Simulation summary

FeCoSb4 in P2/m, no. 10 by DFT-r2SCAN -> elastic stiffness C46 0.8 GPa
CaLaCrMoO6 in Pc, no. 7 by r2SCAN+U and HSE06 -> elastic stiffness C44 89.4 GPa, elastic stiffness C55 72.3 GPa, elastic stiffness C66 104 GPa, elastic stiffness C15 -1.1 GPa, elastic stiffness C25 -0.6 GPa, elastic stiffness C35 5.6 GPa
Lu3Cu4Ge4 in Immm, no. 71 by DFT-r2SCAN -> elastic stiffness C44 72.4 GPa, elastic stiffness C55 69.9 GPa, elastic stiffness C66 93.9 GPa
Zr2Zn2InAl in P-6m2, no. 187 by DFT-r2SCAN -> elastic stiffness C11 201 GPa, elastic stiffness C12 69.3 GPa, elastic stiffness C13 72.5 GPa, elastic stiffness C33 163 GPa, elastic stiffness C44 88.8 GPa